First-principles data

Formula  Symmetry  Theory  Result
Ba2MgAlTe5  Cmc21  r²SCAN+rVV10  energy above hull (E_hull) 96 meV per atom; E_coh 3.76 eV atom⁻¹; total DOS at the Fermi energy 0.50 per eV per atom; Sommerfeld parameter γ from the bare DOS at EF 10.62 mJ/(mol K²); mass density 5.21 g/cc; E_form (SOC) -1.262 eV atom⁻¹
Hf4Rh7Sn6  Im-3m  DFT (r2SCAN)  energy above hull (E_hull) 142 meV per atom; E_coh 5.51 eV atom⁻¹; total DOS at the Fermi energy 0.41 per eV per atom; Sommerfeld parameter γ from the bare DOS at EF 16.5 mJ/(mol K²); mass density 11.59 g/cc; E_form (SOC) -0.624 eV atom⁻¹
Pt2Ga5  C2/c  DFT (r2SCAN)  energy above hull (E_hull) 83 meV per atom; E_coh 4.11 eV atom⁻¹; total DOS at the Fermi energy 0.18 per eV per atom; Sommerfeld parameter γ from the bare DOS at EF 3.01 mJ/(mol K²); mass density 10.17 g/cc; E_form (SOC) -0.447 eV atom⁻¹
orthorhombic Ca2Ni2O5  Pbam, orthorhombic  r²SCAN+U  energy above hull (E_hull) 98 meV per atom; total DOS at the Fermi energy 0.25 per eV per atom; Sommerfeld parameter γ from the bare DOS at EF 5.31 mJ/(mol K²); mass density 4.60 g/cc
ZrZnSi  Pnma  DFT (r2SCAN)  energy above hull (E_hull) 32 meV per atom; E_coh 4.56 eV atom⁻¹; total DOS at the Fermi energy 0.15 per eV per atom; Sommerfeld parameter γ from the bare DOS at EF 1.05 mJ/(mol K²); mass density 6.28 g/cc
NiRh3Ir12  P4/mmm  DFT (r2SCAN)  energy above hull (E_hull) 33 meV per atom; E_coh 6.64 eV atom⁻¹; total DOS at the Fermi energy 0.95 per eV per atom; Sommerfeld parameter γ from the bare DOS at EF 35.8 mJ/(mol K²); mass density 19.91 g/cc; E_form (SOC) -0.001 eV atom⁻¹
MgTa3B8  P6/mmm  DFT (r2SCAN)  energy above hull (E_hull) 81 meV per atom; E_coh 6.86 eV atom⁻¹; total DOS at the Fermi energy 0.24 per eV per atom; Sommerfeld parameter γ from the bare DOS at EF 6.7 mJ/(mol K²); mass density 9.78 g/cc; E_form (SOC) -0.599 eV atom⁻¹
orthorhombic CsHgTe2  Cccm, orthorhombic  r²SCAN+rVV10  energy above hull (E_hull) 110 meV per atom; E_coh 2.19 eV atom⁻¹; total DOS at the Fermi energy 0.28 per eV per atom; Sommerfeld parameter γ from the bare DOS at EF 2.64 mJ/(mol K²); mass density 5.90 g/cc; E_form (SOC) -0.572 eV atom⁻¹
orthorhombic AgAsSe  Pnma, orthorhombic  r²SCAN+rVV10  energy above hull (E_hull) 48 meV per atom; E_coh 3.04 eV atom⁻¹; total DOS at the Fermi energy 0.08 per eV per atom; Sommerfeld parameter γ from the bare DOS at EF 0.54 mJ/(mol K²); mass density 5.78 g/cc
orthorhombic Co5MnTi6  Immm, orthorhombic  DFT (r2SCAN)  energy above hull (E_hull) 1 meV per atom; E_coh 4.95 eV atom⁻¹; total DOS at the Fermi energy 0.55 per eV per atom; Sommerfeld parameter γ from the bare DOS at EF 15.7 mJ/(mol K²); mass density 6.66 g/cc
tetragonal Cu4Sc3Zr  P4/mmm, tetragonal  DFT (r2SCAN)  energy above hull (E_hull) 17 meV per atom; E_coh 4.40 eV atom⁻¹; total DOS at the Fermi energy 0.63 per eV per atom; Sommerfeld parameter γ from the bare DOS at EF 11.84 mJ/(mol K²); mass density 5.85 g/cc
rhombohedral Al2Ba2Zn15  R-3m, rhombohedral  DFT (r2SCAN)  energy above hull (E_hull) 62 meV per atom; E_coh 1.93 eV atom⁻¹; total DOS at the Fermi energy 0.19 per eV per atom; Sommerfeld parameter γ from the bare DOS at EF 8.4 mJ/(mol K²); mass density 6.53 g/cc
tetragonal CaFeGe  P4/nmm, tetragonal  DFT (r2SCAN)  energy above hull (E_hull) 99 meV per atom; E_coh 3.95 eV atom⁻¹; total DOS at the Fermi energy 0.017 per eV per atom; Sommerfeld parameter γ from the bare DOS at EF 0.12 mJ/(mol K²); mass density 4.65 g/cc
monoclinic RuSb6Sn  C2/m, monoclinic  r²SCAN+rVV10  energy above hull (E_hull) 96 meV per atom; E_coh 3.39 eV atom⁻¹; total DOS at the Fermi energy 0.30 per eV per atom; Sommerfeld parameter γ from the bare DOS at EF 5.68 mJ/(mol K²); mass density 6.89 g/cc; E_form (SOC) -0.018 eV atom⁻¹
ScNi2Pd  P4/mmm  DFT (r2SCAN)  energy above hull (E_hull) 54 meV per atom; E_coh 4.86 eV atom⁻¹; total DOS at the Fermi energy 0.79 per eV per atom; Sommerfeld parameter γ from the bare DOS at EF 7.44 mJ/(mol K²); mass density 8.24 g/cc
cubic Fe2Ho2O7  Fd-3m, cubic  r²SCAN+U  energy above hull (E_hull) 36 meV per atom; total DOS at the Fermi energy 0.17 per eV per atom; Sommerfeld parameter γ from the bare DOS at EF 4.4 mJ/(mol K²); mass density 7.40 g/cc; total moment (4f moments not included) 8 μB per formula unit
monoclinic Ga4Y3Zn2  C2/m, monoclinic  DFT (r2SCAN)  energy above hull (E_hull) 24 meV per atom; E_coh 3.65 eV atom⁻¹; total DOS at the Fermi energy 0.46 per eV per atom; Sommerfeld parameter γ from the bare DOS at EF 9.81 mJ/(mol K²); mass density 6.17 g/cc
tetragonal BiCu2F8  I422, tetragonal  DFT (r2SCAN)  energy above hull (E_hull) 77 meV per atom; E_coh 3.53 eV atom⁻¹; total DOS at the Fermi energy 0.32 per eV per atom; Sommerfeld parameter γ from the bare DOS at EF 8.2 mJ/(mol K²); mass density 5.33 g/cc; E_form (SOC) -1.922 eV atom⁻¹
monoclinic I7MnTl4  P21/m, monoclinic  r²SCAN+U+rVV10  energy above hull (E_hull) 92 meV per atom; total DOS at the Fermi energy 0.26 per eV per atom; Sommerfeld parameter γ from the bare DOS at EF 7.3 mJ/(mol K²); mass density 5.88 g/cc; E_form (SOC) -0.563 eV atom⁻¹
cubic Co3Ir  Pm-3m, cubic  DFT (r2SCAN)  energy above hull (E_hull) 18 meV per atom; E_coh 5.31 eV atom⁻¹; total DOS at the Fermi energy 0.80 per eV per atom; Sommerfeld parameter γ from the bare DOS at EF 7.52 mJ/(mol K²); mass density 12.71 g/cc; E_form (SOC) 0.018 eV atom⁻¹
rhombohedral Ag3Ca4  R-3m, rhombohedral  DFT (r2SCAN)  energy above hull (E_hull) 64 meV per atom; E_coh 2.63 eV atom⁻¹; total DOS at the Fermi energy 0.91 per eV per atom; Sommerfeld parameter γ from the bare DOS at EF 14.98 mJ/(mol K²); mass density 4.05 g/cc
tetragonal GaNNiSc  P4/nmm, tetragonal  DFT (r2SCAN)  energy above hull (E_hull) 364 meV per atom; E_coh 5.00 eV atom⁻¹; total DOS at the Fermi energy 0.35 per eV per atom; Sommerfeld parameter γ from the bare DOS at EF 3.28 mJ/(mol K²); mass density 6.02 g/cc
hexagonal Fe3MnZr2  P63/mmc, hexagonal  DFT (r2SCAN)  energy above hull (E_hull) 23 meV per atom; E_coh 4.94 eV atom⁻¹; total DOS at the Fermi energy 0.38 per eV per atom; Sommerfeld parameter γ from the bare DOS at EF 5.40 mJ/(mol K²); mass density 7.34 g/cc
tetragonal CaZn8  I4/mmm, tetragonal  DFT (r2SCAN)  energy above hull (E_hull) 190 meV per atom; E_coh 1.57 eV atom⁻¹; total DOS at the Fermi energy 0.27 per eV per atom; Sommerfeld parameter γ from the bare DOS at EF 5.67 mJ/(mol K²); mass density 6.39 g/cc